Within DFT (PBE), K2SO4 [Cmcm] is found to have a volume of the unit cell of 485.5 Å³ and a number of atoms in the cell of 28. Within DFT (PBEsol), Ba$_{3}$AlO$_{5}$ [#140] is found to have a unit cell volume (Z = 4) of 590.3 Å³. Within r2SCAN meta-GGA, NaInSe$_{2}$ [#122] is found to have a conventional cell volume (Z = 4) of 485.0 Å³ and a volume per atom of 30.31 Å³. Within GFN1-xTB (tight binding), SnSi$_{3}$ [#160] is found to have a volume of the unit cell (hexagonal axes) of 289.4 Å³, a number of atoms in the cell of 12 and a volume per atom of 24.12 Å³. Ta$_{2}$W$_{3}$Mo$_{2}$ [#166] was studied in r2SCAN meta-GGA, where its unit-cell volume (hexagonal axes) equals 342.2 Å³, its number of formula units Z equals 3 and its volume per atom equals 16.29 Å³. IrIn$_{4}$ [#69] was studied in r2SCAN meta-GGA, where its unit cell volume equals 490.5 Å³ and its number of formula units Z equals 4. Fe$_{2}$OSe [#119] was studied in PET-OMat-S (machine-learned potential) (remark: not the ground state), where its conventional cell volume (8 atoms) equals 125.3 Å³. MgZnO$_{2}$ [#8] was studied in DFT (PBEsol), where its cell volume V equals 94.85 Å³ and its number of formula units Z equals 2. Within DFT (PBEsol), TaAsP [#13] is found to have a cell volume V of 399.8 Å³ and a number of formula units Z of 8. K2LiAlP2 [Ibam] was studied in r²SCAN+rVV10, where its volume of the conventional unit cell (Z = 4) equals 541.9 Å³ and its volume per atom equals 22.58 Å³. GaAl [#139] was studied in r2SCAN meta-GGA, where its conventional cell volume (8 atoms) equals 137.2 Å³. Within r²SCAN+U, AgV$_{2}$O$_{6}$ [#2] is found to have a cell volume V of 104.3 Å³ and a number of atoms in the cell of 9.